Simulation summary

| Compound | Method | Remark | Phonon entropy S_ph (T = 300 K) [k_B per atom] | Zero point energy E_ZP [meV/atom] |
|---|---|---|---|---|
| melt-quenched amorphous HfO2-Al2O3 (molar ratio 72.6:27.4) | r2SCAN+rVV10 | a learned potential made the glass | 2.09 | 76.8 |
| amorphous Si54Zr25Al21 oxynitride with 51% N | r2SCAN+rVV10 | a learned potential made the glass | 1.65 | 95.2 |
| amorphous Si53Mg47 oxynitride with 41% N | r2SCAN+rVV10 | a learned potential made the glass | 1.64 | 94.1 |
| amorphous Si51B36Y13 oxide | r2SCAN+rVV10 | a learned potential made the glass | 1.80 | 107 |